formula, space group, functional, result
HgZn2S3, "Imm2, no. 44", Stillinger-Weber (force field), unit cell volume 257.1 Å³; number of formula units Z 2
CrTeBr, "P3m1, no. 156", r2SCAN+rVV10, unit cell volume 79.77 Å³; number of formula units Z 1; volume per atom 26.59 Å³
RbHfAsS, "P4/nmm, no. 129", r²SCAN, unit cell volume (8 atoms) 249.4 Å³
In(OH)2F, "Cc, no. 9", r²SCAN, unit cell volume 233.0 Å³; number of atoms in the cell 24
H2ZrTeO6, R-3, MACE-MPA-0 (machine-learned potential), unit cell volume (hexagonal axes) 288.8 Å³; number of atoms in the cell 30
WCuAl, "Imma, no. 74", GGA-PBEsol, unit cell volume (12 atoms) 158.7 Å³
Ba3SrGe2Te8, "Pm, no. 6", SG4, unit cell volume 497.7 Å³; number of formula units Z 1
TaNbWOs, "F-43m, no. 216", r²SCAN, unit cell volume (Z = 4) 261.4 Å³
K2TeF2Cl4, "I4/mmm, no. 139", HSE, unit cell volume (18 atoms) 484.8 Å³; volume per atom 26.93 Å³
Hf4TiSe8Te2, P3m1, rev-vdW-DF2, unit cell volume 376.2 Å³; number of formula units Z 1
Co3GaAl2, "P4/mmm, no. 123", SevenNet-0 (machine-learned potential), unit cell volume 70.68 Å³; number of formula units Z 1
RbGd2CuSeS3, "Cmcm, no. 63", r²SCAN, unit cell volume 789.8 Å³; number of atoms in the cell 32
ZrTi3V8N4, I4mm, PET-OMat-S (machine-learned potential), unit cell volume 390.1 Å³; number of formula units Z 2; volume per atom 12.19 Å³
GaBNSb, "R3m, no. 160", SevenNet-0 (machine-learned potential), unit cell volume (hexagonal axes) 193.4 Å³; number of atoms in the cell 12; volume per atom 16.11 Å³
MgCd3Se4, "C2/m, no. 12", CHGNet 0.3.0 (machine-learned potential), unit cell volume 375.8 Å³; number of formula units Z 2; volume per atom 23.49 Å³
SrCu2Si2, "Fmmm, no. 69", PET-OMAD-S (machine-learned potential), unit cell volume 336.6 Å³; number of formula units Z 4
La3RuSn, "Pm-3m, no. 221", PET-OMAD-S (machine-learned potential), unit cell volume 157.2 Å³; number of atoms in the cell 5
CaPd2In7, I4/mmm, r²SCAN, unit cell volume 463.6 Å³; number of atoms in the cell 20
BaSrSiO4, "Pnma, no. 62", HSE, unit cell volume 488.6 Å³; number of atoms in the cell 28; volume per atom 17.45 Å³
FeAlGe, "I4mm, no. 107", SevenNet-0 (machine-learned potential), unit cell volume (6 atoms) 78.14 Å³
BeGa2N2, "Cm, no. 8", r²SCAN, unit cell volume 112.6 Å³; number of atoms in the cell 10
Al5Sb3Se3, "Pmm2, no. 25", GGA-PBEsol, unit cell volume (11 atoms) 308.1 Å³; volume per atom 28.01 Å³
Sr2MgIrO6, "I4/m, no. 87", r²SCAN, unit cell volume (20 atoms) 244.8 Å³
strontium metatantalate, "P4/m, no. 83", r²SCAN, unit cell volume 608.0 Å³; number of atoms in the cell 45